{"formula": "Y7In8GeTe16", "sg": "R-3m", "xc": "r²SCAN", "cell volume V (hexagonal axes) [Å³]": 3195, "number of atoms in the cell": 96}
{"formula": "Nb3 Sc4 Se1", "sg": "#65", "xc": "r2SCAN+SOC", "cell volume V [Å³]": 337.6, "number of formula units Z": 2}
{"formula": "C1 N3 Nb4", "sg": "#221", "xc": "MACE-MPA-0 (machine-learned potential)", "cell volume [Å³]": 88.66, "number of formula units Z": 1, "volume per atom [Å³]": 11.08}
{"formula": "Al1 B8 Li2 Zr1", "sg": "#191", "xc": "r²SCAN", "volume of the conventional unit cell (Z = 1) [Å³]": 111.1}